| Crystal | Symmetry | Theory | Remark | Total magnetic moment [μB per formula unit] |
|---|---|---|---|---|
| Y3Mn2Ni7 | R-3m | r2SCAN | - | 0.00 |
| PaTi2Si2C | P4/mmm | r2SCAN | - | 0.00 |
| C12H12CuN10O2 | P21/c | r2SCAN+rVV10 | - | 1.00 |
| Zr8CO3 | C2/m | r2SCAN | - | 0.00 |
| Mg5Se3S2 | C2 | r2SCAN+rVV10 | - | 0.00 |
| Na4Mn3TiS8 | R-3m | r2SCAN | - | 3.82 |
| La3MnBi5 | P6_3/mcm | r2SCAN+rVV10 | - | 3.83 |
| Zr2Co3Ir | R-3m | r2SCAN | - | 3.9 |
| GaBF4 | I-42m | r2SCAN | - | 0.00 |
| GaTiO3 | Pnnm | r2SCAN+U | - | 0.00 |
| Au3AlO4 | P-1 | r2SCAN | - | 0.00 |
| SnTaN2 | P63/mmc | r2SCAN | the magnetic order is undecided | 0.53 |
| Co8Pt | I4/mmm | r2SCAN | - | 15.51 |
| Fe5Ir3 | Cmmm | r2SCAN | - | 18.49 |
| Th3Bi2As | P-3m1 | r2SCAN+rVV10 | - | 0.00 |
| LiEu4MgN2 | R-3m | r2SCAN | - | 29.35 |
| AgCoHfF7 | Cmcm | PBE+U | another spin order may be lower | 3.0 |
| Rh2GeAs | Pmn21 | r2SCAN | - | 0.00 |
| CsHfF5 | P4/m | r2SCAN | - | 0.00 |
| NiMnS2 | Pmc2_1 | r2SCAN+rVV10 | - | 3.0 |
| ErOF | R-3m | PBEsol | other calculations of this phase find no net moment | 3.0 |
| MnFeCo2Ni8 | Fmm2 | optB88-vdW | another spin order may be lower | 13.60 |
| W2Os5SiB2 | P4/mbm | r2SCAN | - | 0.00 |
| VPtS4 | P2/m | PBE | another spin order may be lower | 1.08 |
| BaFeSO6 | P312 | r2SCAN+SOC | another spin order may be lower | 2.00 |
| Sc3PtC | Pm-3m | r2SCAN | - | 0.00 |
| Ag2Co5Cu | Cmmm | PBEsol | another spin order may be lower | 8.40 |
| Ta11OsSi24 | C2 | r2SCAN | - | 0.00 |
| SCl4 (sulfur(IV) chloride) | P3m1 | rev-vdW-DF2 | - | 0.00 |
| Ru2Si3 (diruthenium trisilicide) | Pbcn | r2SCAN | - | 0.00 |
| (C2H7ON4)(C2N3) | C2/c | r2SCAN+rVV10 | - | 0.00 |
| ZnMnSSe | R3m | LDA | not the ground state | 4.58 |